Q: What does r²SCAN give for Sr2NiGe (space group R3m)?
A: The unit cell volume (hexagonal axes) is 380.1 Å³ and the number of atoms in the cell is 12.

Q: What does r²SCAN give for RhSn2 (space group Fddd)?
A: The volume of the conventional unit cell is 966.1 Å³, the number of atoms in the cell is 48 and the volume per atom is 20.13 Å³.

Task: estimate the LDA result for CsLi2SeCl (space group I4mm).
Answer: unit cell volume (Z = 2) 233.9 Å³ and volume per atom 23.39 Å³

Q: What does BEEF-vdW give for RhPSe (space group P213)?
A: The cell volume V is 204.0 Å³ and the number of formula units Z is 4.

Task: estimate the GAM result for Ba2GaSnAs (space group P21/m).
Answer: unit cell volume 389.6 Å³ and number of atoms in the cell 10

Task: estimate the r²SCAN result for PdHgF6 (space group R-3).
Answer: unit cell volume (hexagonal axes, Z = 3) 331.4 Å³

Q: What does LDA give for CdPbAs2 (space group I-42d)?
A: The unit cell volume (Z = 4) is 462.0 Å³ and the volume per atom is 28.87 Å³.

Q: What does LDA give for Mg2PdIn (space group P4/mmm)?
A: The unit-cell volume (4 atoms) is 71.16 Å³ and the volume per atom is 17.79 Å³.

Q: What does MACE-MPA-0+D3(BJ) (machine-learned potential) give for BaMgN12 (space group F222)?
A: The unit cell volume (56 atoms) is 812.3 Å³ and the volume per atom is 14.51 Å³.

Task: estimate the PET-OMAD-S (machine-learned potential) result for AgCuAs2S2 (space group Pmn21).
Answer: cell volume 248.7 Å³ and number of formula units Z 2

Task: estimate the PBEsol result for RbScSe2 (space group R-3m).
Answer: unit cell volume (hexagonal axes) 318.4 Å³ and number of atoms in the cell 12

Q: What does PBE give for Li5SbO5 (space group C2/m)?
A: The cell volume V (22 atoms) is 226.1 Å³.